Computed values

Cu6ZnSi (P-6m2) was studied in r²SCAN, where its width of hyperbolic range equals 0.00 eV and its mean interband ε2 from 800 to 2500 nm equals 46.
Within SevenNet-0 (machine-learned potential), InAl4N2P3 (R3m) is found to have an elastic constant C44 of 27.00 GPa, a Poisson's ratio (Hill average) of 0.348, a Vickers hardness (empirical estimate) of 4.923 GPa, a longitudinal speed of sound in a polycrystal of 6.540 km/s, a transverse speed of sound in a polycrystal of 3.157 km/s and an elastic Debye temperature of 407.4 K.
Within r²SCAN+rVV10, P63/mmc Pr(0001) on C2/c Ba2ZnO3(001) is found to have a shortest distance across of 2.38 Å and an interface dipole of 2.38 eV.
GaSbF6 (C2/m) was studied in r²SCAN, where its field gradient Vzz (Ga) equals 0.169 ×10²¹ V/m², its field gradient's asymmetry (Ga) equals 0.38, its quadrupole coupling size (Ga) equals 0.699 MHz, its highest NQR line (Ga) equals 0.358 MHz, its field gradient Vzz (Sb) equals 1.02 ×10²¹ V/m² and its field gradient's asymmetry (Sb) equals 0.08.
Within r²SCAN, Cs2Cu3IrF12 (R-3m) is found to have a sizes of spin moments (with spin-orbit coupling, Cu) of 0.76 μB.
Within r²SCAN+rVV10, Ra2MnAs2 (Ibam) is found to have a field gradient Vzz (Ra) of -10.2 ×10²¹ V/m², a field gradient's asymmetry (Ra) of 0.26, a field gradient Vzz (Mn) of -0.89 ×10²¹ V/m², a field gradient's asymmetry (Mn) of 0.02, a quadrupole coupling size (Mn) of 7.12 MHz and a highest NQR line (Mn) of 2.14 MHz.
Within r²SCAN, CoPt2 (I41/amd) is found to have an energy of formation of -0.13 eV per atom.
Ru (0001) [P6_3/mmc]/Ta5Ge3 (110) [I4/mcm] was studied in r²SCAN+rVV10, where its work of separation equals 5.00 J/m², its shortest distance across equals 2.42 Å and its contact potential equals 1.01 eV.
Ba2MnHfTe5 (Cmc2_1) was studied in r²SCAN+rVV10, where its mean Bader charge (Ba) equals 1.40 e, its mean Bader charge (Mn) equals 0.91 e, its mean Bader charge (Hf) equals 1.88 e and its mean Bader charge (Te) equals -1.12 e.
Within r²SCAN+SOC, the (0 1 0) surface plane of In2GaP2Sb (Cm) (film thickness 6.3 Å) is found to have a computed smallest direct gap of 1.001 eV.
BaCaN4 (C2) was studied in PET-MAD-S 1.6 (machine-learned potential), where its volume equals 15.6 Å³ per atom.
Within r²SCAN, Bi2RuTiO6 (R-3m) is found to have an energy of formation of -1.64 eV per atom.